Calculated properties

[DFT-PBEsol] AsMgSbSn [R3m, no. 160]: volume of the unit cell (hexagonal axes) = 365.6 Å³, number of atoms in the cell = 12
[DFT-r2SCAN] GaNiV₄ [Cmmm, no. 65]: unit-cell volume (Z = 2) = 153.5 Å³
[DFT-PBE] Al2AsP [P-4m2]: cell volume V = 88.63 Å³, number of formula units Z = 1
[PET-MAD-S 1.6 (machine-learned potential)] CuInY₄ [P2₁/m, no. 11]: unit cell volume (12 atoms) = 323.9 Å³
[r²SCAN+U] BaO₁₆V₈ [P1̄, no. 2]: conventional cell volume (Z = 1) = 291.2 Å³
[DFT-PBE] Cd₅HgS₃SeTe₂ [Pm, no. 6]: unit cell volume = 360.3 Å³, number of formula units Z = 1, volume per atom = 30.02 Å³
[DFT-PBEsol] Lu2FeZnO6 [R-3]: unit cell volume (hexagonal axes) = 318.9 Å³, number of atoms in the cell = 30, volume per atom = 10.63 Å³
[DFT-PBEsol] WRu3C4 [R3m]: conventional cell volume (hexagonal axes, 24 atoms) = 271.0 Å³